* Cu4Ge2Hf3 (P-62m): PBEsol with spin–orbit coupling ħΩ_p 2.3 eV, rms electron speed at EF 0.28 ×10⁶ m/s, DOS at EF summed over both spin channels 0.39 per eV per atom, λe-ph 0.30, transport electron-phonon coupling constant 0.32, phonon energy at which the cumulative transport electron-phonon coupling reaches half its total 15 meV
* Mg2Ni3Si (R-3m): r2SCAN a-axis plasma energy 2.7 eV, c-axis plasma frequency 5.3 eV